Calculated properties

At the r2SCAN meta-GGA level, NZr6 (space group P-31m) shows a square root of the per-axis mean-square displacement (MSD) of Zr at 0 K of 0.037 Å and a square root of the per-axis mean-square displacement (MSD) of N at 0 K of 0.054 Å.

At the r2SCAN+U level, RbMnF4·H2O (space group C2/c) shows a square root of the per-axis mean-square displacement (MSD) of Rb at 0 K of 0.055 Å, a square root of the per-axis mean-square displacement (MSD) of Mn at 0 K of 0.045 Å, a square root of the per-axis mean-square displacement (MSD) of O at 0 K of 0.076 Å, a square root of the per-axis mean-square displacement (MSD) of H at 0 K of 0.145 Å and a square root of the per-axis mean-square displacement (MSD) of F at 0 K of 0.072 Å.

According to r2SCAN+rVV10, Ca4Sb2Te (space group I-42d) has a square root of the per-axis mean-square displacement (MSD) of Ca at 0 K of 0.055 Å, a square root of the per-axis mean-square displacement (MSD) of Sb at 0 K of 0.039 Å and a square root of the per-axis mean-square displacement (MSD) of Te at 0 K of 0.041 Å.

According to r2SCAN meta-GGA, Y2WO6 (yttrium oxytungstate) (space group P42/mnm) has a square root of the per-axis mean-square displacement (MSD) of Y at 0 K of 0.038 Å, a square root of the per-axis mean-square displacement (MSD) of W at 0 K of 0.027 Å and a square root of the per-axis mean-square displacement (MSD) of O at 0 K of 0.057 Å.

According to r2SCAN+U, AlCrMnO4 spinel (space group Imma) has a square root of the per-axis mean-square displacement (MSD) of Mn at 0 K of 0.041 Å, a square root of the per-axis mean-square displacement (MSD) of Al at 0 K of 0.043 Å, a square root of the per-axis mean-square displacement (MSD) of Cr at 0 K of 0.036 Å and a square root of the per-axis mean-square displacement (MSD) of O at 0 K of 0.050 Å.

According to r2SCAN meta-GGA, FO3SeY (space group P21/c) has a square root of the per-axis mean-square displacement (MSD) of Y at 0 K of 0.036 Å, a square root of the per-axis mean-square displacement (MSD) of Se at 0 K of 0.037 Å, a square root of the per-axis mean-square displacement (MSD) of O at 0 K of 0.061 Å and a square root of the per-axis mean-square displacement (MSD) of F at 0 K of 0.063 Å.

At the r2SCAN meta-GGA level, YSc3O6 (space group P21/m) shows a square root of the per-axis mean-square displacement (MSD) of Y at 0 K of 0.034 Å, a square root of the per-axis mean-square displacement (MSD) of Sc at 0 K of 0.040 Å and a square root of the per-axis mean-square displacement (MSD) of O at 0 K of 0.053 Å.

At the r2SCAN meta-GGA level, Cm6HfO12 (space group R-3) shows a root-mean-square displacement of Cm along one axis at 0 K of 0.027 Å, a square root of the per-axis mean-square displacement (MSD) of Hf at 0 K of 0.028 Å and a square root of the per-axis mean-square displacement (MSD) of O at 0 K of 0.058 Å.

At the r2SCAN meta-GGA level, La4Rh3 (space group I-43d) shows a square root of the per-axis mean-square displacement (MSD) of La at 0 K of 0.041 Å and a square root of the per-axis mean-square displacement (MSD) of Rh at 0 K of 0.052 Å.

According to r2SCAN meta-GGA, gamma-potassium carbonate has a square root of the per-axis mean-square displacement (MSD) of K at 0 K of 0.063 Å, a square root of the per-axis mean-square displacement (MSD) of C at 0 K of 0.057 Å and a square root of the per-axis mean-square displacement (MSD) of O at 0 K of 0.074 Å.

At the r2SCAN meta-GGA level, B6O12SeZn4 (space group I-43m) shows a square root of the per-axis mean-square displacement (MSD) of Zn at 0 K of 0.040 Å, a square root of the per-axis mean-square displacement (MSD) of B at 0 K of 0.048 Å, a square root of the per-axis mean-square displacement (MSD) of O at 0 K of 0.050 Å and a square root of the per-axis mean-square displacement (MSD) of Se at 0 K of 0.039 Å.

According to r2SCAN meta-GGA, Ba3Ga2Ge4O14 (space group P321) has a square root of the per-axis mean-square displacement (MSD) of Ba at 0 K of 0.036 Å, a square root of the per-axis mean-square displacement (MSD) of Ga at 0 K of 0.038 Å, a square root of the per-axis mean-square displacement (MSD) of Ge at 0 K of 0.035 Å and a square root of the per-axis mean-square displacement (MSD) of O at 0 K of 0.058 Å.